Calculated properties

r2SCAN+rVV10 gives NaMgBi2 in I4/mmm a magnetic moment of 0.00 μB per formula unit. r2SCAN gives Lu₂O₇V₂ in C2/m, No. 12 (remark: the magnetic order is undecided) a magnetic moment of 2.00 μB per formula unit. r2SCAN predicts that RuPd15Be16 in Fm-3m has a magnetic moment of 0.00 μB per formula unit. r2SCAN predicts that Rh₂S₃ in Pbcn, No. 60 has a magnetic moment of 0.00 μB per formula unit. r2SCAN gives Ba₂NiO₆Sn in Fm3̄m, No. 225 a magnetic moment of 4.0 μB per formula unit. r2SCAN gives LiN₂Tc in P6₃/mmc, No. 194 a magnetic moment of 0.00 μB per formula unit. r2SCAN gives BaPbSn₂ in R3̄m, No. 166 a magnetic moment of 0.00 μB per formula unit. r2SCAN predicts that In₃N₃Ti₄V₂ in C2/c, No. 15 has a magnetic moment of 0.00 μB per formula unit. PBEsol predicts that Cu₇Fe in Fm3̄m, No. 225 (remark: not the ground state) has a magnetic moment of 2.47 μB per formula unit. r2SCAN predicts that zircon ErO₄V (remark: 4f moments left out) has a magnetic moment of 0.00 μB per formula unit. r2SCAN gives As₂Gd₆P₃Te in C2/m, No. 12 (remark: another spin order may be lower) a magnetic moment of 42.38 μB per formula unit. r2SCAN gives Ba6CuAg in P-31c a magnetic moment of 0.00 μB per formula unit. r2SCAN gives La₄PZn₅ in P3̄m1, No. 164 (remark: the magnetic order is undecided) a magnetic moment of 1.85 μB per formula unit. r2SCAN gives F₂Fe₂ORa₂Se₂ in I4/mmm, No. 139 a magnetic moment of 0.00 μB per formula unit. r2SCAN gives BiRh₂ in Fm3̄m, No. 225 a magnetic moment of 0.00 μB per formula unit. r2SCAN+U gives Mg₃NiO₄ in C2/c, No. 15 a magnetic moment of 0.00 μB per formula unit.